Simulation summary

compound & space group & method & density [g/cm³] & energy above competing phases [meV/atom] & cohesive energy [eV/atom] \\
\hline
lithium aluminum telluride (LiAlTe$_2$) & Pna2$_1$ & r2SCAN meta-GGA & 3.96 & -54 & 3.28 \\